DFT results

r2SCAN+U predicts that Y2AlVO6 [P21/c] has a phonon contribution to the Helmholtz free energy (T = 50 K) of 70 meV per atom, a phonon contribution to the Helmholtz free energy (T = 100 K) of 69 meV per atom, a phonon contribution to the Helmholtz free energy (T = 200 K) of 62 meV per atom, a phonon contribution to the Helmholtz free energy (T = 298 K) of 49 meV per atom, a phonon contribution to the Helmholtz free energy (T = 600 K) of -29 meV per atom and a phonon contribution to the Helmholtz free energy (T = 1000 K) of -186 meV per atom.